DFT results

YRhGe in Pnma by LDA -> volume of the conventional unit cell 213.2 Å³, number of atoms in the cell 12
RbNa₂UBr₆ in R3 by r²SCAN+U -> volume of the conventional unit cell (hexagonal axes) 1060 Å³, number of atoms in the cell 30
ordered SrMg₀.₅Zn₀.₅ in P4/mmm by r²SCAN+SOC -> volume of the conventional unit cell (4 atoms) 131.7 Å³
CeY₂In₃ in P4/mmm by PET-OMat-S (machine-learned potential) -> volume of the conventional unit cell 161.2 Å³, number of formula units Z 1, volume per atom 26.87 Å³
CaIn4S5 in Imm2 by r²SCAN+rVV10 -> volume of the conventional unit cell (20 atoms) 453.6 Å³, volume per atom 22.68 Å³
Mg₁₄GaAl in P-6m2 by r2SCAN -> volume of the conventional unit cell 344.2 Å³, number of formula units Z 1, volume per atom 21.51 Å³
ordered In₀.₇₅Ga₀.₂₅Te₀.₂₅Se₀.₇₅ in P3m1 by PET-MAD-S 1.6+D3(BJ) (machine-learned potential) -> volume of the conventional unit cell (8 atoms) 235.4 Å³, volume per atom 29.42 Å³
HfNbCN in R3m by PBEsol -> volume of the conventional unit cell (hexagonal axes) 135.0 Å³, number of atoms in the cell 12
Ag₅InF₈ in C2/m by r2SCAN -> volume of the conventional unit cell 437.3 Å³, number of atoms in the cell 28, volume per atom 15.62 Å³
TlYS₂ in R-3m by PBEsol -> volume of the conventional unit cell (hexagonal axes, 12 atoms) 300.5 Å³
C₃₀H₄₀N₂O₂S₄ in P-1 by r²SCAN+rVV10 -> volume of the conventional unit cell (78 atoms) 695.8 Å³
In2YAl3N6 in Cm by PBEsol -> volume of the conventional unit cell 314.1 Å³, number of formula units Z 2
CuPt-ordered GaP₀.₅As₀.₅ in R3m by GFN1-xTB (tight binding) -> volume of the conventional unit cell (hexagonal axes, 12 atoms) 278.3 Å³
Ba₂CaHf₃O₉ in Cmmm by PBEsol -> volume of the conventional unit cell (30 atoms) 422.4 Å³
TiV₂NbSi₄ in Pmm2 by PET-MAD-S 1.6 (machine-learned potential) -> volume of the conventional unit cell (8 atoms) 113.7 Å³
Ge₅Si in P-3m1 by r²SCAN+rVV10 -> volume of the conventional unit cell (12 atoms) 264.9 Å³
CuCd2InS4 in I-42m by rev-vdW-DF2 -> volume of the conventional unit cell 380.3 Å³, number of atoms in the cell 16, volume per atom 23.77 Å³
ReMo₃S₂Se₄Te₂ in P3m1 by rev-vdW-DF2 -> volume of the conventional unit cell 247.2 Å³, number of atoms in the cell 12
ordered Ca₂Ir₂GaSi₀.₅Ge₀.₅ in I4mm by r2SCAN -> volume of the conventional unit cell (24 atoms) 491.9 Å³
Pb₂SbO₃Cl in R3 by HSE06+D3 -> volume of the conventional unit cell (hexagonal axes, Z = 3) 458.4 Å³
Zr₃CuO in Cmcm by r2SCAN -> volume of the conventional unit cell (Z = 4) 328.6 Å³
ordered Ge₀.₅Si₀.₅O₂ in P-42₁m by r2SCAN -> volume of the conventional unit cell (12 atoms) 102.6 Å³, volume per atom 8.549 Å³
Ag₂InSbO₆ in Imma by r²SCAN+rVV10 -> volume of the conventional unit cell 512.8 Å³, number of formula units Z 4
CdZnSn₂O₆ in R3 by PBE -> volume of the conventional unit cell (hexagonal axes) 382.1 Å³, number of formula units Z 3, volume per atom 12.74 Å³